Computed values

We ran DFT (r2SCAN) on orthorhombic La₄Ir₃Ge (Pmm2) and found that its modulus of elasticity in shear is 20 GPa and its elastic modulus (E) is 55 GPa.

When monoclinic Ni₄CuN (C2/c) is calculated with DFT (r2SCAN), the N quadrupolar coupling magnitude is 0.398 MHz and the N NQR frequency ν_NQR (highest line) is 0.365 MHz.

We ran r²SCAN with HSE06 band edges on a potassium substitutional on cesium (K_Cs) in orthorhombic Cs₄Mg₃H₁₀ (Cmce) (Wyckoff position 8f (0, 0.05, 0.36), chemical potentials set by the host's decomposition products) and found that its defect formation energy ΔHD,q (q = +2, EF = EV) is -2.33 eV, its defect formation energy ΔHD,q (q = 0, EF = EV) is 0.17 eV and its defect formation energy ΔHD,q (q = -1, EF = EV) is 4.71 eV.

When monoclinic K₂NaPaTe₄ (P2/m) is calculated with hybrid DFT (HSE06), the calculated minimum direct band gap is 1.83 eV, the bandgap calculated with spin–orbit coupling (SOC) is 1.43 eV and the calculated minimum vertical band gap in the presence of SOC is 1.65 eV.

When rhombohedral Zr₂FeIr₃ (R3̄m) is calculated with DFT (r2SCAN), the abs(m_spin) on Fe (SOC) is 2.90 Bohr magnetons.

We ran hybrid DFT (HSE06) on an iron substitutional on aluminum (Fe_Al) in monoclinic Ag₂Al₂TeSe₃ (C2) and found that its (0/1−) charge transition level above the VBM is 0.83 eV and its (0/1−) charge transition level below the CBM is 1.37 eV.

We ran DFT (r2SCAN) on Sc2Ni3RhSi4 (P-4m2) (remark: metallic, and in good metals electrons carry most of the heat) and found that its Pugh's ductility index (B/G) is 2.21, its longitudinal sound velocity is 6.86 km s⁻¹, its sound velocity vT (shear mode) is 3.64 km s⁻¹, its average sound speed v_avg is 4.07 km s⁻¹, its Debye temp. is 503 K and its theoretical minimum κL is 1.4 W/(m·K).

When YBi3Mo2O12 (C2/c) is calculated with DFT (r2SCAN), the electric field gradient (EFG) Vzz at yttrium nuclei is -11.1 ×10²¹ V/m², the electric field gradient asymmetry η at the yttrium nucleus is 0.01, the electric field gradient (EFG) Vzz at molybdenum nuclei is -4.64 ×10²¹ V/m², the electric field gradient asymmetry η at the molybdenum nucleus is 0.93, the Mo quadrupolar coupling magnitude is 2.47 MHz and the Mo NQR frequency ν_NQR (highest line) is 0.660 MHz.

When NaHoP4O12 (P21/c) is calculated with DFT (r2SCAN), the electric field gradient (EFG) Vzz at sodium nuclei is 0.76 ×10²¹ V/m², the electric field gradient asymmetry η at the sodium nucleus is 0.88, the Na quadrupolar coupling magnitude is 1.92 MHz and the Na NQR frequency ν_NQR (highest line) is 1.07 MHz.

We ran hybrid DFT (HSE06) on orthorhombic Ba₂SrBi₂ (Cmc2₁) and found that its calculated minimum direct band gap is 1.33 eV, its bandgap calculated with spin–orbit coupling (SOC) is 0.88 eV and its calculated minimum vertical band gap in the presence of SOC is 0.95 eV.

When tetragonal Zn₂PdO₄ (P4₁22) is calculated with DFT (r2SCAN), the phonon cut-off frequency ν_max is 656 cm⁻¹, the highest long-wavelength LO phonon frequency ωLO is 645 cm⁻¹, the average phonon wavenumber is 355 cm⁻¹, the θD (from mean phonon frequency) is 681 K, the largest gap in the phonon spectrum is 22 cm⁻¹ and the E_ZPE is 66.1 meV/atom.

When orthorhombic NiPt₆Cu₂ (Fmmm) is calculated with DFT (r2SCAN), the Cu quadrupolar coupling magnitude is 3.49 MHz and the Cu NQR frequency ν_NQR (highest line) is 1.87 MHz.

We ran DFT (r2SCAN) on rhombohedral Y₈Pt₃Se₄S (R3̄m) and found that its resistivity × MFP, worst axis is 30.0 ×10⁻¹⁶ Ω m².

We ran hybrid DFT (HSE06) on Al8SiCN4S2 (Amm2) and found that its density of states within about 0.4 eV of the Fermi energy is 0.062 states/eV per atom.

When MnVS4 (P2/m) is calculated with r²SCAN with spin–orbit coupling, the spin magnetisation is 0.43 T.

We ran r²SCAN+rVV10 on RbAg2TaS4 (Ama2) and found that its shortest Ta–S bond length is 2.27 Å, its shortest Ag–S bond length is 2.49 Å and its shortest Rb–S bond length is 3.45 Å.